Computed values

DFT (PBEsol) run on Ba2GaNbO6 (space group No. 225) finished: lowest q = 0 optical phonon frequency ν_opt (minus sign if imaginary) = 124.9 cm^-1, average ε∞ = 5.139, directionally averaged long-wavelength refractive index = 2.267, birefringence (ne − no) = 0.000
PET-OMat-S (machine-learned potential) run on CoRhPt4Al6 (space group No. 139) finished: lowest q = 0 optical phonon frequency ν_opt (minus sign if imaginary) = 47.47 cm^-1
HSE06 hybrid DFT run on AsP7 (space group No. 1) finished: theoretical bandgap energy = 1.72 eV
HSE06 hybrid DFT run on CoGa(BO3)2 (space group No. 148) finished: theoretical bandgap energy = 4.25 eV
r2SCAN meta-GGA run on Ti2Ni3Si (space group P63/mmc) finished: mean E_vac for a set of vacancies = 1.95 eV
Stillinger-Weber (force field) run on Zn5HgS4Se2 (space group P3m1) finished: elastic modulus C44 = 27.14 GPa, polycrystalline Poisson's ratio ν (Hill average) = 0.338, aggregate compressional wave velocity VP = 4.821 km/s, speed of sound (shear waves, polycrystal) = 2.385 km/s, Debye temperature (elastic) = 285.9 K
r²SCAN with HSE06 band edges run on CoBO3 (space group No. 167), point defect Ge_B finished: number of unpaired electrons per defect of charge +1 = 0.00, number of unpaired electrons per defect of charge 0 = 3
r²SCAN+U+rVV10 run on CsNiCl3 (space group No. 194), at 300 K finished: 50% thermal conductivity accumulation frequency = 64 cm^-1, 90% thermal conductivity accumulation frequency = 167 cm^-1